DFT results

We ran r2SCAN on AlGe2LiN4 (I-42m, tetragonal) and found that its unit-cell volume (Z = 2) is 169.8 Å³.
When Hf2Se8TiZr (P-3m1, trigonal) is calculated with optB88-vdW, the unit-cell volume (12 atoms) is 301.1 Å³.
When Bi2Rh (I4/mcm, tetragonal) is calculated with PBE, the unit-cell volume (12 atoms) is 285.2 Å³.
When TiSi (Cmmm) is calculated with PBEsol, the unit-cell volume is 56.45 Å³, the number of formula units Z is 2 and the volume per atom is 14.11 Å³.
We ran PET-OMat-S (machine-learned potential) on CaMg2S3 (C2/m, monoclinic) and found that its unit-cell volume is 471.4 Å³ and its number of atoms in the cell is 24.
When BaLa2Te3 (P-3m1, trigonal) is calculated with r2SCAN+rVV10, the unit-cell volume (6 atoms) is 218.2 Å³.
We ran r2SCAN on Cu9Si4Sr (I4/mcm, tetragonal) and found that its unit-cell volume (56 atoms) is 754.3 Å³.
When LuGa (Cmcm) is calculated with r2SCAN, the unit-cell volume (Z = 4) is 175.8 Å³.
When Ga3InS2Te2 (P3m1, trigonal) is calculated with PET-MAD-S 1.6+D3(BJ) (machine-learned potential), the unit-cell volume is 213.8 Å³ and the number of atoms in the cell is 8.
When HfPd2Sb6Ta3 (Fmm2, orthorhombic) is calculated with r2SCAN, the unit-cell volume (48 atoms) is 997.0 Å³ and the volume per atom is 20.77 Å³.
We ran PET-MAD-S 1.6 (machine-learned potential) on CO4Si (P2_1, monoclinic) and found that its unit-cell volume (12 atoms) is 126.6 Å³.
We ran revPBE+D3(BJ) on BaBrSb (Fmmm, orthorhombic) and found that its unit-cell volume (24 atoms) is 890.8 Å³.
We ran SevenNet-0 (machine-learned potential) on lithium iron dioxide (LiFeO2) (C2/m, monoclinic) (remark: doubtful: it relaxed to a cell whose proportions differ from the given one's by over 8%) and found that its unit-cell volume is 75.70 Å³ and its number of atoms in the cell is 8.
We ran MACE-MPA-0 (machine-learned potential) on ScAl3O6 (R3) and found that its unit-cell volume (hexagonal axes) is 283.3 Å³, its number of atoms in the cell is 30 and its volume per atom is 9.445 Å³.
We ran non-SCC DFTB (tight binding) on lonsdaleite (carbon) (P6_3/mmc, hexagonal) and found that its unit-cell volume (4 atoms) is 22.78 Å³.
When HgPoCl (C2/m) is calculated with r2SCAN+rVV10, the unit-cell volume is 393.1 Å³, the number of atoms in the cell is 12 and the volume per atom is 32.76 Å³.
We ran r2SCAN on KAl5P4Te2 (I-4m2) and found that its unit-cell volume is 582.2 Å³ and its number of formula units Z is 2.
We ran r2SCAN+rVV10 on HgNa2S4Si (I-4, tetragonal) and found that its unit-cell volume (16 atoms) is 380.2 Å³.
We ran PET-MAD-S 1.6 (machine-learned potential) on Li2MgCdBi2 (P-4m2) and found that its unit-cell volume is 158.6 Å³, its number of formula units Z is 1 and its volume per atom is 26.43 Å³.
We ran LDA on Mo2NbS3Se5W (Pm, monoclinic) and found that its unit-cell volume (Z = 1) is 229.0 Å³.
We ran r2SCAN on As3Na5Si (P2_1/c, monoclinic) and found that its unit-cell volume is 816.5 Å³ and its number of formula units Z is 4.
We ran r2SCAN on Ag4LaSi2 (I4/mmm, tetragonal) and found that its unit-cell volume (14 atoms) is 267.3 Å³.
When GdAsTe (Pnma) is calculated with r2SCAN, the unit-cell volume (Z = 4) is 311.6 Å³.
When Pb5S4Se (C2/m) is calculated with PBE, the unit-cell volume (20 atoms) is 553.5 Å³ and the volume per atom is 27.68 Å³.
We ran PBEsol on MgCdMnO3 (P3m1) and found that its unit-cell volume is 164.3 Å³ and its number of formula units Z is 2.
We ran SCAN+rVV10 on PSbTe (P4/nmm, tetragonal) and found that its unit-cell volume is 151.3 Å³ and its number of formula units Z is 2.
We ran r2SCAN on PbSe2Sn (R-3m, rhombohedral) and found that its unit-cell volume (hexagonal axes, 12 atoms) is 340.9 Å³.
When PS5W (C2/c, monoclinic) is calculated with PBEsol, the unit-cell volume is 582.8 Å³ and the number of formula units Z is 4.
When PbSeSnTe (I-4m2, tetragonal) is calculated with PBEsol, the unit-cell volume is 479.2 Å³, the number of formula units Z is 4 and the volume per atom is 29.95 Å³.
We ran PET-MAD-S 1.6 (machine-learned potential) on Al2AsGaSb2 (Imm2, orthorhombic) and found that its unit-cell volume (12 atoms) is 325.1 Å³.
We ran r2SCAN+rVV10 on InNaTe2 (I-42d, tetragonal) and found that its unit-cell volume (16 atoms) is 594.6 Å³ and its volume per atom is 37.16 Å³.
When O5PdRuY (Pnma, orthorhombic) is calculated with r2SCAN, the unit-cell volume (Z = 8) is 821.8 Å³ and the volume per atom is 12.84 Å³.